First-principles data

Compound  Space group  Functional  Result  measured
MAX-phase Ti2GaC  -  PBEsol+DMFT at 600 K with a fixed double counting  magnetic-ion PDOS normalized to the total DOS at the poorer DMFT gap edge (0 when the gap is absent or determined by a wide band) 0.00 %; electronic heat capacity coefficient by DMFT 3.48 mJ/(mol K²)  -
D03 Ta3W  -  r²SCAN  heat capacity Cp at 300 K 100.0 J/(mol K); specific heat c at T = 300 K 0.138 J g⁻¹ K⁻¹; molar electronic heat capacity Ce 2.8 J/(mol K)  -
Ba2GaTeS5  Cmc21  r2SCAN+rVV10  convex hull distance ΔE_hull 97 meV atom⁻¹; cohesive energy 4.15 eV/atom; total DOS at the Fermi energy 0.06 per eV per atom; band value of the electronic specific heat coefficient 1.26 mJ/(mol K²); mass per unit volume 4.42 g/cm³; ΔEf with SOC -1.327 eV/atom  -
SrRhGe2  Cmcm  r²SCAN  convex hull distance ΔE_hull 49 meV atom⁻¹; cohesive energy 4.44 eV/atom; total DOS at the Fermi energy 0.45 per eV per atom; band value of the electronic specific heat coefficient 4.28 mJ/(mol K²); mass per unit volume 6.60 g/cm³  -
V2Zn5Fe  C222  PBEsol+DMFT  Sommerfeld coefficient 30.216 mJ/(mol K²)  -
Nb2Mg  I4/mmm  PBEsol+DMFT  Sommerfeld coefficient 9.801 mJ/(mol K²)  -
La5Cu2Ge  I4/mcm  r²SCAN  convex hull distance ΔE_hull 45 meV atom⁻¹; cohesive energy 4.24 eV/atom; total DOS at the Fermi energy 0.99 per eV per atom; band value of the electronic specific heat coefficient 18.56 mJ/(mol K²); mass per unit volume 6.70 g/cm³  -
alpha-Li2O  -  PET-OMAD-S (machine-learned potential)  αV/3 (300 K) 20.76 ppm/°C; average Grüneisen parameter at 300 K 1.363; heat capacity Cp at 300 K 53.79 J/(mol K); S_298.15 36.60 J/(mol K)  linear thermal expansion coefficient = 33.6 10⁻⁶/K (298 to 1273 K), heat capacity = 54.1 J/(mol K) (298 K), standard entropy = 37.6 J/(mol K) (cubic, 298.15 K)
tetragonal YC2  -  r²SCAN  phonon entropy at 50 K 3.9 J/(mol K); phonon entropy at 100 K 15.3 J/(mol K); phonon entropy at 200 K 39.6 J/(mol K); phonon entropy at 298 K 60.0 J/(mol K); phonon entropy at 600 K 102.9 J/(mol K); phonon entropy at 1000 K 138.0 J/(mol K)  standard entropy = 13 cal/(mol K) (298 K)
MnRh2Pt  I-4m2  r²SCAN  convex hull distance ΔE_hull 50 meV atom⁻¹; cohesive energy 5.28 eV/atom; total DOS at the Fermi energy 0.78 per eV per atom; band value of the electronic specific heat coefficient 7.36 mJ/(mol K²); mass per unit volume 13.34 g/cm³; ΔEf with SOC -0.327 eV/atom  -
Nb9Pt4Ga  I4/mcm  r²SCAN  convex hull distance ΔE_hull 14 meV atom⁻¹; cohesive energy 6.48 eV/atom; total DOS at the Fermi energy 0.73 per eV per atom; band value of the electronic specific heat coefficient 24.2 mJ/(mol K²); mass per unit volume 11.78 g/cm³; ΔEf with SOC -0.527 eV/atom  -
ScTaFeCo  P4mm  r²SCAN  convex hull distance ΔE_hull 68 meV atom⁻¹; cohesive energy 5.50 eV/atom; total DOS at the Fermi energy 0.52 per eV per atom; band value of the electronic specific heat coefficient 4.92 mJ/(mol K²); mass per unit volume 9.38 g/cm³; ΔEf with SOC -0.161 eV/atom  -